Simulation summary

Compound & Symmetry & Case & Functional & Result \\
\hline
Ga$_2$Al$_2$As$_3$Sb & Cmm2, #35 & - & GFN1-xTB (tight binding) & average volume per atom 23.9 A^3/atom \\
Sr$_2$Sc$_2$Sn$_2$O & I4/mmm, #139 & - & r²SCAN & mass density 4.87 g cm⁻³; decomposition energy (negative if stable) -38 meV/atom; cohesion energy 4.54 eV per atom; DOS at the Fermi level 0.05 per eV per atom \\
Ca4MnF10 & R-3m & - & r2SCAN+U & energy offset ΔE to the next same-spin valence band 0.04 eV \\
CaMgSn & P4/nmm, #129 & at a temperature of 300 K & r²SCAN & phonon frequency at 50% of cumulative κ$_{lat}$ (grain size 100 nm) 70 cm-1; phonon frequency at 90% of cumulative κ$_{lat}$ (grain size 100 nm) 184 cm-1 \\
AgAlP2S6 & Fdd2 & As on S's site, site 16b at 0.01 0.28 0.84, in the growth that favours it most & r2SCAN with HSE06 band edges & defect formation enthalpy with the Fermi energy at midgap 1.37 eV \\
NiRhSn$_2$ & Pmc2$_1$, #26 & - & r²SCAN & interband imaginary permittivity ε″ at 3 eV 17; interband imaginary permittivity ε″ at 5 eV 10 \\
Cr3PtB3 & Cmcm & - & r²SCAN & mean Cr Bader volume 9.6 Å3; mean Pt Bader volume 17.6 Å3; mean B Bader volume 8.5 Å3 \\
Y$_6$MgZn$_5$ & Immm, #71 & - & r²SCAN & intraband plasma frequency 3.12 eV; √⟨v_F²⟩ 3.18 ×10⁵ m/s; λ × ρ$_0$ 17.7 ×10⁻¹⁶ Ω m²; plasma frequency along the direction where it is lowest 2.94 eV; maximum plasma energy ħω_p 3.20 eV; resistivity × MFP along the best axis 16.5 ×10⁻¹⁶ Ω m² \\